Zn₂NiAsO₆ (C2/c) by DFT-HSE06 → computed smallest valence-to-conduction band separation at the same k-point 2.67 eV
NaPtRhO₄ (sodium platinum rhodium oxide) (Imma) by DFT-HSE06 → computed smallest valence-to-conduction band separation at the same k-point 2.88 eV
PN4H8At (P4/nbm) by DFT-HSE06 → computed smallest valence-to-conduction band separation at the same k-point 4.38 eV, computed energy gap including spin-orbit interaction 3.82 eV, computed smallest direct gap including spin–orbit coupling (SOC) 3.82 eV
Li3Sr2C6O6N6F (P63/m) by DFT-HSE06 → computed smallest valence-to-conduction band separation at the same k-point 5.46 eV, computed energy gap including spin-orbit interaction 5.46 eV
KGdTe₂ (potassium gadolinium telluride) (R-3m) by DFT-HSE06 → computed smallest valence-to-conduction band separation at the same k-point 1.94 eV, computed energy gap including spin-orbit interaction 1.67 eV
ZnAlNOF₆ (C2/m) by DFT-HSE06 → computed smallest valence-to-conduction band separation at the same k-point 3.85 eV
Cs₂Ac₂NpS₆ (cesium actinium neptunium sulfide) (C2/m) by DFT-HSE06 → computed smallest valence-to-conduction band separation at the same k-point 2.82 eV
Ba₂Si₂O₅(OH)₂·H₂O (Fdd2) by DFT-r2SCAN → computed smallest valence-to-conduction band separation at the same k-point 5.48 eV
MgCrO₄ (magnesium chromium oxide) (C2/m) by DFT-HSE06 → computed smallest valence-to-conduction band separation at the same k-point 3.78 eV
K₃US₄ (potassium uranium sulfide) (P2/c) by DFT-HSE06 → computed smallest valence-to-conduction band separation at the same k-point 2.68 eV
Cs₂ZnGe₃Se₈ (P2₁2₁2₁) by HSE06+D3 → computed smallest valence-to-conduction band separation at the same k-point 2.30 eV; vs experiment: band gap = 2.31 eV (orthorhombic)
NaBaBO3 (C2/m) by DFT-HSE06 → computed smallest valence-to-conduction band separation at the same k-point 5.53 eV, computed energy gap including spin-orbit interaction 5.53 eV
K3Co2Cl2F5 (Imm2) by DFT-HSE06 → computed smallest valence-to-conduction band separation at the same k-point 5.02 eV
AgGa₅Te₈ (silver gallium telluride) (P-42m) by r2SCAN+rVV10 → computed smallest valence-to-conduction band separation at the same k-point 0.70 eV, computed energy gap including spin-orbit interaction 0.48 eV
Sr₂BiGaTe₅ (strontium bismuth gallium telluride) (Cmc2₁) by DFT-HSE06 → computed smallest valence-to-conduction band separation at the same k-point 1.28 eV, computed energy gap including spin-orbit interaction 0.99 eV, computed smallest direct gap including spin–orbit coupling (SOC) 1.01 eV
LiBeF3 (C2/c) by DFT-HSE06 → computed smallest valence-to-conduction band separation at the same k-point 10.78 eV, computed energy gap including spin-orbit interaction 10.71 eV
BaSnF₆ (barium tin fluoride) (R-3) by DFT-HSE06 → computed smallest valence-to-conduction band separation at the same k-point 7.84 eV
NbCoSn intermetallic (F-43m) by GW (G₀W₀@r2SCAN) → computed smallest valence-to-conduction band separation at the same k-point 1.59 eV
K₁₁Bi₅O₁₂ (potassium bismuth oxide) (P1) by DFT-HSE06 → computed smallest valence-to-conduction band separation at the same k-point 1.77 eV
Zn(NH3)2Se4 (P21) by DFT-HSE06 → computed smallest valence-to-conduction band separation at the same k-point 1.95 eV, computed energy gap including spin-orbit interaction 1.82 eV
SrCaGe2O6 (C2/c) by DFT-HSE06 → computed smallest valence-to-conduction band separation at the same k-point 4.84 eV, computed energy gap including spin-orbit interaction 4.72 eV
winstanleyite (TiTe₃O₈) by DFT-HSE06 → computed smallest valence-to-conduction band separation at the same k-point 4.19 eV, computed energy gap including spin-orbit interaction 4.12 eV, density 5.39 g cm⁻³, signed distance to the hull of all other phases (positive above) -6 meV atom⁻¹; vs experiment: density = 5.632 g/cm³ (winstanleyite, calculated from cell, X-ray)
KTiTaO₅ (potassium titanium tantalum oxide) (Pnma) by r2SCANh → computed smallest valence-to-conduction band separation at the same k-point 4.59 eV, computed energy gap including spin-orbit interaction 4.52 eV, density 5.16 g cm⁻³, signed distance to the hull of all other phases (positive above) 21 meV atom⁻¹
gamma-Er₂Si₂O₇ by DFT-HSE06 (remark: 4f levels left out) → computed smallest valence-to-conduction band separation at the same k-point 6.78 eV
Rb₂Hg₂PdBr₈ (rubidium mercury palladium bromide) (C2/m) by DFT-HSE06 → computed smallest valence-to-conduction band separation at the same k-point 2.78 eV, computed energy gap including spin-orbit interaction 2.71 eV, computed smallest direct gap including spin–orbit coupling (SOC) 2.73 eV
Ni5O4(AsO4)2 (C2) by DFT-HSE06 → computed smallest valence-to-conduction band separation at the same k-point 1.57 eV
Cs₃K₃HgF₈ (cesium potassium mercury fluoride) (R-3m) by DFT-HSE06 → computed smallest valence-to-conduction band separation at the same k-point 5.22 eV, computed energy gap including spin-orbit interaction 5.06 eV, computed smallest direct gap including spin–orbit coupling (SOC) 5.11 eV
NaInCl₃ (sodium indium chloride) (R3) by DFT-HSE06 → computed smallest valence-to-conduction band separation at the same k-point 3.57 eV, computed energy gap including spin-orbit interaction 3.43 eV
K₂O (potassium oxide) (P-62m) by DFT-HSE06 → computed smallest valence-to-conduction band separation at the same k-point 3.42 eV
Ti6Ga2O (Fm-3m) by DFT-HSE06 → computed smallest valence-to-conduction band separation at the same k-point 0.37 eV
Rb2NaLiS2 (Ibam) by DFT-HSE06 → computed smallest valence-to-conduction band separation at the same k-point 3.76 eV, computed energy gap including spin-orbit interaction 3.66 eV
ZrGe₂F₈ (C2/m) by DFT-HSE06 → computed smallest valence-to-conduction band separation at the same k-point 5.77 eV, computed energy gap including spin-orbit interaction 5.64 eV